r2SCAN meta-GGA predicts that Sm3SbO7 (Amm2) (remark: 4f moments left out) has a total magnetic moment per formula unit of 0.00 μB. HSE06 hybrid DFT gives MgMo₂O₇ (P2₁/c, #14) a net moment per formula unit of 0.00 μB. r2SCAN meta-GGA gives Ac₂Be₂O₅ (C2/c, #15) a net magnetic moment per f.u. of 0.00 μB. r2SCAN meta-GGA predicts that LaBiTiAlO6 (R3) (remark: another spin order may be lower) has a total spin moment of 1.0 μB per formula unit.